Calculated properties

CrSn₂ in #70; r²SCAN; Re(ε) at 633 nm: -4.9; dielectric loss factor ε″ at 633 nm wavelength: 28
MoCr₂Si₆ in #21; r²SCAN (remark: signs depend on the cell's orientation); piezoelectric matrix element d14 (strain-charge form): -3.9 pC/N; piezoelectric matrix element d25 (strain-charge form): 0.7 pC/N; piezoelectric matrix element d36 (strain-charge form): -0.9 pC/N